Computed values

CsGaHP3O10 (space group Pca2_1)
functional: r2SCAN
unit-cell volume: 924.2 Å³
number of formula units Z: 4